Computed values

crystal & symmetry & system & functional & surface electron affinity [eV] \\
\hline
AlGaAg$_2$Te$_4$(110) surface & I$\bar{4}$, no. 82 & outermost layer Te, subsurface AgGa, from the bulk band edges & HSE06 hybrid DFT & 3.86 \\